First-principles data

crystal, space group, theory, remark, total magnetic moment per formula unit [μB]
HfMn2Ga4, "Immm, #71", HSE06, another spin order may be lower, 7.89
SrMgGe, "P4/nmm, #129", r²SCAN+rVV10, -, 0.00
PtS2, "Pbca, #61", r²SCAN+rVV10, -, 0.00
InAl4P5, "Cmc2_1, #36", r²SCAN, -, 0.00
K2Mn4O7, "P-31m, #162", PBE+U, another spin order may be lower, 16.00
NaIn2GaSe3, "Pnnm, #58", HSE06+D3, -, 0.00
TlNO2, P3121, r²SCAN+rVV10, -, 0.00
C2H14CuF8N2O4V2, "P-1, #2", r²SCAN+U+rVV10, -, 1.00
YCoMnF7, "Pnma, #62", r²SCAN+U, -, 2.0
Ba2MnO3, "P-3m1, #164", r²SCAN, another spin order may be lower, 5.00
Mn3Co3Sn2, Amm2, LDA, another spin order may be lower, 9.79
ZrTi2NbO8, P-1, r²SCAN+rVV10, another spin order may be lower, 1.01